formula & space group & system & theory & remark & result \\
\hline
FeCo$_4$Mn & P6/mmm & uniaxial [0001] strain of +2.4% & PBEsol+SOC & doubtful & calculated energy gap 0.00 eV \\
BaSrNH & R3m & - & r²SCAN & - & distance to the convex hull 9 meV atom⁻¹; cohesive energy (E$_{coh}$) 3.45 eV per atom; theoretical density 4.58 g/cm³ \\
NaErSe$_2$ & R$\bar{3}$m & temperature: 600 K & r²SCAN & - & κ-weighted median phonon group velocity for transport along the most conductive direction 1.4 km/s; median lifetime of heat-carrying phonons along the direction of highest thermal conductivity 4.8 ps \\
Mn$_3$Co$_2$Ni (0001) surface & P$\bar{3}$m1 & - & r²SCAN & - & surface formation energy 2.57 J m⁻² \\
KHg$_2$InSe$_4$ & I222 & - & r²SCAN+D3(BJ)-ATM & - & total (electronic + ionic) dielectric constant 9.5 \\
Tl$_2$CoI$_4$ & P2$_1$/m & - & r²SCAN+U+rVV10 & - & EFG V$_{zz}$ (Co) 1.27 ×10²¹ V/m²; Co-site field-gradient asymmetry parameter 0.25; absolute value of the nuclear quadrupole coupling constant of cobalt 12.9 MHz; position of the highest-frequency peak in the cobalt NQR spectrum 2.74 MHz \\
Sr$_2$Pd$_3$AuGe$_4$ & P$\bar{4}$m2 & - & r²SCAN & - & mean Bader basin volume V$_{Bader}$ of Sr 18.2 Å^3; mean Bader basin volume V$_{Bader}$ of Pd 21.6 Å^3; mean Bader basin volume V$_{Bader}$ of Au 23.8 Å^3; mean Bader basin volume V$_{Bader}$ of Ge 19.1 Å^3 \\
CdSn$_3$O$_4$ & P4mm & - & r²SCAN+rVV10 & - & effective mass of electrons 0.92 mₑ \\